Simulation summary

monoclinic Ca₃HfZr₂N₆ [C2/m, No. 12], V_Zr defect by r2SCAN with HSE06 band edges (remark: further charges may be stable) => zero phonon line (hole capture at charge -4) 0.86 eV, relaxation energy (hole capture at charge -4) 0.42 eV, mean phonon energy (hole capture at charge -4) 37 meV, lower bound on the Huang Rhys factor (hole capture at charge -4) 11.2, classical barrier to nonradiative capture (hole capture at charge -4) 0.12 eV, emission peak if radiative (hole capture at charge -4) 0.45 eV
triclinic ZnC₆H₂O₄N₂·2H₂O [P1̄, No. 2], V_C defect, 2i position, fractional coordinates 0.09, 0.88, 0.38 by r2SCAN+rVV10 with HSE06 band edges => zero phonon line (electron capture at charge +1) 3.34 eV, relaxation energy (electron capture at charge +1) 1.92 eV, mean phonon energy (electron capture at charge +1) 63 meV, classical barrier to nonradiative capture (electron capture at charge +1) 0.26 eV, emission peak if radiative (electron capture at charge +1) 1.42 eV, emission width at 300 K (electron capture at charge +1) 0.89 eV
orthorhombic rubidium cadmium chloride [Pnma, No. 62], Y_Cd defect by r2SCAN+rVV10 with HSE06 band edges => zero phonon line (hole capture at charge 0) 4.00 eV, relaxation energy (hole capture at charge 0) 1.31 eV, mean phonon energy (hole capture at charge 0) 21 meV, lower bound on the Huang Rhys factor (hole capture at charge 0) 61.0, classical barrier to nonradiative capture (hole capture at charge 0) 1.38 eV, emission peak if radiative (hole capture at charge 0) 2.69 eV
orthorhombic Na₂UO₂(P₂O₇) [Pna2₁, No. 33], N_O defect, Wyckoff position 4a (0.04, 0.53, 0.78) by r2SCAN with HSE06 band edges => zero phonon line (electron capture at charge 0) 2.22 eV, relaxation energy (electron capture at charge 0) 1.28 eV, mean phonon energy (electron capture at charge 0) 75 meV, lower bound on the Huang Rhys factor (electron capture at charge 0) 17.1, classical barrier to nonradiative capture (electron capture at charge 0) 0.17 eV, emission peak if radiative (electron capture at charge 0) 0.94 eV
triclinic HfTi₃O₈ [P1̄, No. 2], Tiᵢ defect by r2SCAN with HSE06 band edges (remark: further charges may be stable) => zero phonon line (hole capture at charge +3) 2.39 eV, relaxation energy (hole capture at charge +3) 1.01 eV, mean phonon energy (hole capture at charge +3) 70 meV, classical barrier to nonradiative capture (hole capture at charge +3) 0.48 eV, emission peak if radiative (hole capture at charge +3) 1.39 eV
rhombohedral sodium metathioborate [R3̄c, No. 167], V_S defect, on the 18e position, fractional coordinates 0.24, 0, 0.25 by r2SCAN with HSE06 band edges (remark: further charges may be stable) => zero phonon line (hole capture at charge 0) 1.86 eV, relaxation energy (hole capture at charge 0) 1.07 eV, mean phonon energy (hole capture at charge 0) 56 meV, lower bound on the Huang Rhys factor (hole capture at charge 0) 19.2, classical barrier to nonradiative capture (hole capture at charge 0) 0.15 eV, emission peak if radiative (hole capture at charge 0) 0.79 eV
Ge4Se3S [P-1], Hf on Ge's site, site 2i at 0.24 0.62 0.62 by r2SCAN+rVV10 with HSE06 band edges (remark: further charges may be stable) => zero phonon line (hole capture at charge +1) 0.73 eV, relaxation energy (hole capture at charge +1) 0.16 eV, mean phonon energy (hole capture at charge +1) 28 meV, classical barrier to nonradiative capture (hole capture at charge +1) 0.49 eV, emission peak if radiative (hole capture at charge +1) 0.57 eV, emission width at 300 K (hole capture at charge +1) 0.23 eV
monoclinic Ca₆Sb₂AsP [P2₁/c, No. 14], V_As defect by r2SCAN+rVV10 with HSE06 band edges => zero phonon line (electron capture at charge +2) 0.93 eV, relaxation energy (electron capture at charge +2) 0.35 eV, mean phonon energy (electron capture at charge +2) 22 meV, lower bound on the Huang Rhys factor (electron capture at charge +2) 15.7, classical barrier to nonradiative capture (electron capture at charge +2) 0.24 eV, emission peak if radiative (electron capture at charge +2) 0.58 eV
ScVO4 [Cmcm], Si on V's site by r2SCAN with HSE06 band edges (remark: further charges may be stable) => zero phonon line (electron capture at charge 0) 3.24 eV, relaxation energy (electron capture at charge 0) 1.48 eV, mean phonon energy (electron capture at charge 0) 61 meV, lower bound on the Huang Rhys factor (electron capture at charge 0) 24.1, classical barrier to nonradiative capture (electron capture at charge 0) 0.52 eV, emission peak if radiative (electron capture at charge 0) 1.76 eV
monoclinic Tl₃BS₃ [P2₁/m, No. 11], V_Tl defect, on the 2e position, fractional coordinates 0.17, 0.25, 0.02 by r2SCAN with HSE06 band edges (remark: further charges may be stable) => zero phonon line (electron capture at charge 0) 1.60 eV, relaxation energy (electron capture at charge 0) 0.63 eV, mean phonon energy (electron capture at charge 0) 34 meV, classical barrier to nonradiative capture (electron capture at charge 0) 0.38 eV, emission peak if radiative (electron capture at charge 0) 0.97 eV, emission width at 300 K (electron capture at charge 0) 0.45 eV
orthorhombic Ag₂CdSiS₄ [Pmn2₁, No. 31], S_Cd defect by r2SCAN with HSE06 band edges => zero phonon line (electron capture at charge -1) 0.85 eV, relaxation energy (electron capture at charge -1) 0.54 eV, mean phonon energy (electron capture at charge -1) 31 meV, classical barrier to nonradiative capture (electron capture at charge -1) 0.04 eV
BaCu2SnS4 [P3121], Ba on Cu's site by r2SCAN with HSE06 band edges => zero phonon line (hole capture at charge -1) 1.12 eV, relaxation energy (hole capture at charge -1) 0.38 eV, emission peak if radiative (hole capture at charge -1) 0.74 eV, emission width at 300 K (hole capture at charge -1) 0.33 eV
cubic Ga₇AlP₈ [F4̄3m, No. 216], Gaᵢ defect by r2SCAN with HSE06 band edges (remark: further charges may be stable) => zero phonon line (electron capture at charge +2) 1.65 eV, relaxation energy (electron capture at charge +2) 0.08 eV, emission peak if radiative (electron capture at charge +2) 1.57 eV, emission width at 300 K (electron capture at charge +2) 0.15 eV
luzonite-type InGa₃P₄, O_P defect by r2SCAN with HSE06 band edges => zero phonon line (electron capture at charge 0) 1.17 eV, relaxation energy (electron capture at charge 0) 0.91 eV, mean phonon energy (electron capture at charge 0) 9 meV, lower bound on the Huang Rhys factor (electron capture at charge 0) 103.3, classical barrier to nonradiative capture (electron capture at charge 0) 0.02 eV
orthorhombic BaRh₂Ge₄S₆ [Pbca, No. 61], V_S defect, Wyckoff 8c, x = 0.0, y = 0.55, z = 0.0 by r2SCAN with HSE06 band edges => zero phonon line (hole capture at charge -2) 1.17 eV, relaxation energy (hole capture at charge -2) 0.30 eV, mean phonon energy (hole capture at charge -2) 13 meV, lower bound on the Huang Rhys factor (hole capture at charge -2) 22.7, classical barrier to nonradiative capture (hole capture at charge -2) 0.63 eV, emission peak if radiative (hole capture at charge -2) 0.87 eV
anti-bixbyite magnesium nitride, Nᵢ defect by r2SCAN with HSE06 band edges (remark: further charges may be stable) => zero phonon line (hole capture at charge 0) 1.83 eV, relaxation energy (hole capture at charge 0) 0.76 eV, mean phonon energy (hole capture at charge 0) 86 meV, lower bound on the Huang Rhys factor (hole capture at charge 0) 8.8, classical barrier to nonradiative capture (hole capture at charge 0) 0.37 eV, emission peak if radiative (hole capture at charge 0) 1.07 eV
rhombohedral dysprosium oxyfluoride, Mg_Dy defect by r2SCAN with HSE06 band edges (remark: further charges may be stable) => zero phonon line (electron capture at charge 0) 5.04 eV, relaxation energy (electron capture at charge 0) 1.40 eV, mean phonon energy (electron capture at charge 0) 43 meV, lower bound on the Huang Rhys factor (electron capture at charge 0) 32.2, classical barrier to nonradiative capture (electron capture at charge 0) 2.37 eV, emission peak if radiative (electron capture at charge 0) 3.64 eV
orthorhombic Ca₂BiVO₆ [Cmc2₁, No. 36], Sn_Bi defect by r2SCAN with HSE06 band edges => zero phonon line (hole capture at charge -1) 2.23 eV, relaxation energy (hole capture at charge -1) 0.96 eV, mean phonon energy (hole capture at charge -1) 51 meV, lower bound on the Huang Rhys factor (hole capture at charge -1) 18.8, classical barrier to nonradiative capture (hole capture at charge -1) 0.42 eV, emission peak if radiative (hole capture at charge -1) 1.27 eV
calcium magnesium metasilicate diopside, V_Si defect by r2SCAN with HSE06 band edges => zero phonon line (hole capture at charge -2) 3.93 eV, relaxation energy (hole capture at charge -2) 1.53 eV, mean phonon energy (hole capture at charge -2) 63 meV, lower bound on the Huang Rhys factor (hole capture at charge -2) 24.3, classical barrier to nonradiative capture (hole capture at charge -2) 0.94 eV, emission peak if radiative (hole capture at charge -2) 2.40 eV
monoclinic Ca₄Al₂Si₂O₁₁ [C2, No. 5], V_O defect, Wyckoff 4c, x = 0.22, y = 0.23, z = 0.99 by r2SCAN with HSE06 band edges (remark: further charges may be stable) => zero phonon line (hole capture at charge +1) 3.67 eV, relaxation energy (hole capture at charge +1) 1.60 eV, mean phonon energy (hole capture at charge +1) 67 meV, lower bound on the Huang Rhys factor (hole capture at charge +1) 23.8, classical barrier to nonradiative capture (hole capture at charge +1) 0.67 eV, emission peak if radiative (hole capture at charge +1) 2.07 eV
AgAl3As2Se2 [P-4m2], O on As's site by r2SCAN with HSE06 band edges => zero phonon line (hole capture at charge 0) 1.21 eV, relaxation energy (hole capture at charge 0) 0.51 eV, mean phonon energy (hole capture at charge 0) 32 meV, lower bound on the Huang Rhys factor (hole capture at charge 0) 16.0, classical barrier to nonradiative capture (hole capture at charge 0) 0.24 eV, emission peak if radiative (hole capture at charge 0) 0.70 eV
monoclinic Bi₆HfO₈(PO₄)₂ [C2, No. 5], F_O defect, at (0, 0.76, 0.5) on the 2b Wyckoff position by r2SCAN with HSE06 band edges => zero phonon line (hole capture at charge 0) 3.83 eV, relaxation energy (hole capture at charge 0) 1.28 eV, mean phonon energy (hole capture at charge 0) 43 meV, lower bound on the Huang Rhys factor (hole capture at charge 0) 29.8, classical barrier to nonradiative capture (hole capture at charge 0) 1.27 eV, emission peak if radiative (hole capture at charge 0) 2.55 eV
rhombohedral RbYS₂ [R3̄m, No. 166], Cr_Y defect by r2SCAN+rVV10 with HSE06 band edges (remark: further charges may be stable) => zero phonon line (hole capture at charge -1) 2.60 eV, relaxation energy (hole capture at charge -1) 0.70 eV, mean phonon energy (hole capture at charge -1) 26 meV, lower bound on the Huang Rhys factor (hole capture at charge -1) 27.4, classical barrier to nonradiative capture (hole capture at charge -1) 1.28 eV, emission peak if radiative (hole capture at charge -1) 1.90 eV
alpha-Si3N4 [P31c], C on N's site, site 2a at 0 0 0.29 by HSE06 => zero phonon line (electron capture at charge 0) 3.57 eV, relaxation energy (electron capture at charge 0) 0.94 eV, mean phonon energy (electron capture at charge 0) 93 meV, lower bound on the Huang Rhys factor (electron capture at charge 0) 10.0, classical barrier to nonradiative capture (electron capture at charge 0) 1.85 eV, emission peak if radiative (electron capture at charge 0) 2.63 eV
orthorhombic SrCaZnP₂ [Cmc2₁, No. 36], V_P defect, Wyckoff position 4a (0, 0.42, 0.8) by r2SCAN with HSE06 band edges (remark: further charges may be stable) => zero phonon line (electron capture at charge +2) 0.85 eV, relaxation energy (electron capture at charge +2) 0.61 eV, mean phonon energy (electron capture at charge +2) 12 meV, lower bound on the Huang Rhys factor (electron capture at charge +2) 53.1, classical barrier to nonradiative capture (electron capture at charge +2) 0.02 eV
monoclinic Sr₃B₆O₁₁F₂ [P2₁, No. 4], Oᵢ defect by r2SCAN with HSE06 band edges => zero phonon line (electron capture at charge -1) 4.45 eV, relaxation energy (electron capture at charge -1) 1.89 eV, mean phonon energy (electron capture at charge -1) 81 meV, lower bound on the Huang Rhys factor (electron capture at charge -1) 23.4, emission peak if radiative (electron capture at charge -1) 2.56 eV
hexagonal gallium sesquisulfide, S_Ga defect, Wyckoff position 6a (0.02, 0.36, 0.66) by r2SCAN with HSE06 band edges => zero phonon line (electron capture at charge 0) 1.89 eV, relaxation energy (electron capture at charge 0) 0.63 eV, mean phonon energy (electron capture at charge 0) 31 meV, lower bound on the Huang Rhys factor (electron capture at charge 0) 20.1, classical barrier to nonradiative capture (electron capture at charge 0) 0.64 eV, emission peak if radiative (electron capture at charge 0) 1.27 eV
ZnRhF5 [C2/c], Rh on Zn's site by r2SCAN with HSE06 band edges (remark: further charges may be stable) => zero phonon line (hole capture at charge 0) 1.78 eV, relaxation energy (hole capture at charge 0) 0.85 eV, mean phonon energy (hole capture at charge 0) 37 meV, classical barrier to nonradiative capture (hole capture at charge 0) 0.26 eV, emission peak if radiative (hole capture at charge 0) 0.94 eV, emission width at 300 K (hole capture at charge 0) 0.53 eV
hexagonal Bi₂Ge₃O₉ [P6₃/m, No. 176], Sb_Ge defect by r2SCAN with HSE06 band edges => zero phonon line (electron capture at charge 0) 2.33 eV, relaxation energy (electron capture at charge 0) 1.32 eV, mean phonon energy (electron capture at charge 0) 52 meV, lower bound on the Huang Rhys factor (electron capture at charge 0) 25.5, classical barrier to nonradiative capture (electron capture at charge 0) 0.19 eV, emission peak if radiative (electron capture at charge 0) 1.01 eV
monoclinic ScGa₃N₄ [Cm, No. 8], vanadium substituting for Sc by HSE06 (remark: further charges may be stable) => zero phonon line (electron capture at charge +2) 1.93 eV, relaxation energy (electron capture at charge +2) 0.62 eV, mean phonon energy (electron capture at charge +2) 92 meV, lower bound on the Huang Rhys factor (electron capture at charge +2) 6.7, classical barrier to nonradiative capture (electron capture at charge +2) 0.70 eV, emission peak if radiative (electron capture at charge +2) 1.32 eV
C [Fd-3m], Ag on C's site by HSE06 => zero phonon line (hole capture at charge -1) 2.94 eV, relaxation energy (hole capture at charge -1) 0.16 eV, mean phonon energy (hole capture at charge -1) 85 meV, lower bound on the Huang Rhys factor (hole capture at charge -1) 1.9, classical barrier to nonradiative capture (hole capture at charge -1) 12.37 eV, emission peak if radiative (hole capture at charge -1) 2.78 eV
β-vanadium(V) oxide [P2₁/m, No. 11], C_O defect, on the 2e position, fractional coordinates 0.68, 0.25, 0.0 by r2SCAN+rVV10 with HSE06 band edges => zero phonon line (electron capture at charge +4) 2.03 eV, classical barrier to nonradiative capture (electron capture at charge +4) 0.14 eV